formula; symmetry; theory; CIELAB lightness L*; CIELAB a*; yellowness (b*); C*ab
intermetallic Sc2CoNiGa4; Amm2; r2SCAN; 76; 1; 2; 2
CaPdBi3; Amm2; r2SCAN+rVV10; 84; 0.00; 10; 10
intermetallic Ni2Cu2Zn3; Cmmm; r2SCAN; 81; 2; 7; 7
SrNiRuB2; I-4m2; r2SCAN; 72; 3; 7; 8
erbium iron germanide ErFe6Ge6; P6/mmm; r2SCAN; 76; -1; 4; 4
Rh2GaP; P21/c; r2SCAN; 75; 0.00; 1; 1
AgCu2GeSe4; I-42m; r2SCAN; 55; 3; 1; 3
GdPd; Cmcm; r2SCAN; 76; -1; 8; 9
scandium rhodium boride Sc3RhB7; Cmcm; r2SCAN; 72; 0.00; 1; 1
intermetallic NbCo4In; F-43m; r2SCAN; 79; 4; -2; 5
Zr4Cu2S; C2/m; r2SCAN; 76; 1; 7; 7
Sr2Ag4GeSb3; P-4m2; r2SCAN+rVV10; 68; 7; -1; 7
intermetallic TaNiRhZn; F-43m; r2SCAN; 76; 2; -3; 4
La4GeAs2Se; P2/m; r2SCAN+rVV10; 62; 3; -3; 4
intermetallic SrMg3Ag2; P6/mmm; r2SCAN; 91; -1; 2; 2
intermetallic LaMg5Pt2; Immm; r2SCAN; 85; 2; 4; 4